Computed values

[DFT-r2SCAN] FeB-type zirconium monogermanide: volume of the unit cell (8 atoms) = 150.5 Å³
[PBE+D3(BJ)] trigonal HfSSe (P3m1): unit-cell volume = 68.59 Å³, number of formula units Z = 1
[r2SCAN+rVV10] orthorhombic Zn2ZrS4 (Pnnm): volume of the conventional unit cell (Z = 2) = 285.3 Å³
[DFT-PBEsol] rhombohedral MgCd2Zn3O6 (R3): cell volume V (hexagonal axes, 36 atoms) = 471.6 Å³
[HISS] monoclinic Na2In2OSe3 (C2): conventional cell volume (16 atoms) = 408.7 Å³
[DFT-r2SCAN] orthorhombic Zr5Ge2Te2 (Cmce): conventional cell volume (Z = 4) = 771.5 Å³
[r2SCAN+rVV10] C12H12CrO6 (R3c): volume of the unit cell (hexagonal axes, 186 atoms) = 1778 Å³
[DFT-r2SCAN] orthorhombic YTi2Si4 (Immm): volume of the conventional unit cell = 231.6 Å³, number of formula units Z = 2
[DFT-r2SCAN] tetragonal Ti5Ru (P4/mmm): unit cell volume (Z = 1) = 97.98 Å³
[PBE+U] orthorhombic Cs3Fe2O4 (Cmcm): unit cell volume (36 atoms) = 805.7 Å³
[DFT-PBEsol] tetragonal MgCu2 (I4_1/amd): cell volume V = 167.3 Å³, number of atoms in the cell = 12
[DFT-r2SCAN] Mg2PdSb (F-43m): conventional cell volume = 313.9 Å³, number of atoms in the cell = 16